Simulation summary

| Formula | Space group | Case | observed | Method | Remark | Result |
|---|---|---|---|---|---|---|
| CaMg2Ga6 | Immm | - | - | r²SCAN | - | average Bader volume per Ca atom 15.1 Å^3; average Bader volume per Mg atom 6.4 Å^3; average Bader volume per Ga atom 25.4 Å^3 |
| Al(111)/MgB2(0001) junction, coincidence cell 2 | - | - | - | r2SCAN+rVV10 | - | ideal work of separation 3.24 J/m²; shortest interatomic distance across the interface 2.09 Å; junction contact potential -1.66 eV |
| barium metaborate | R-3c | - | refractive index = 1.6749 (α, at 532 nm, in the basal plane), refractive index = 1.551 (α, single crystal, at 589.3 nm, along c) | r2SCAN shifted to the HSE06 gap | - | ordinary refractive index at 589 nm 1.65; n (E ∥ c, λ = 589 nm) 1.57 |
| BiScO3/SrHfO3 on SrHfO3(001) | - | - | - | a dielectric-dependent hybrid + spin-orbit coupling | - | E_v(BiScO3) - E_v(SrHfO3) 1.117 eV; computed E_g(BiScO3) 3.441 eV; computed E_g(SrHfO3) 6.437 eV |
| Ca4AcO(BO3)3 | Cm | - | - | r²SCAN | - | V_zz(Ac) 22.0 ×10²¹ V/m²; quadrupole asymmetry parameter for actinium 0.47 |
| SrMgC2O6 | R-3 | - | - | r²SCAN | doubtful | hole effective mass m_h* harmonically averaged over directions 3.884 mₑ |
| CoRh4Al5 | P4/mmm | - | - | r²SCAN | - | interband part of Im ε(ω) at a photon energy of 3 eV 12; interband part of Im ε(ω) at a photon energy of 5 eV 5.6 |
| Sc2Mg6Zr | P6/mmm | - | - | r²SCAN | - | Sc 3d orbital occupancy per atom 2.1; barycentre of the filled part of the Sc 3d band referenced to the Fermi energy -0.97 eV; Zr 4d orbital occupancy per atom 3.6; barycentre of the filled part of the Zr 4d band referenced to the Fermi energy -1.20 eV |
| C10H4Cl5NO2S | P-1 | -3% uniaxial strain along [001], other dimensions held | - | rev-vdW-DF2 | - | strain energy 0.994 meV atom⁻¹; σ (uniaxial, tension positive) -0.716 GPa |
| CdO | P3m1 | - | - | r²SCAN | - | root-mean-square displacement of Cd along one axis at 0 K 0.044 Å; root-mean-square displacement of O along one axis at 0 K 0.060 Å |
| Cu2SiTe2Se | Cmc2_1 | - | - | r²SCAN | - | V_zz(Te) 45.1 ×10²¹ V/m²; quadrupole asymmetry parameter for tellurium 0.05; V_zz(Se) -26.0 ×10²¹ V/m²; quadrupole asymmetry parameter for selenium 0.75 |
| YbMnF5 | C2/c | - | - | r2SCAN+U | - | μ_0M 0.44 T |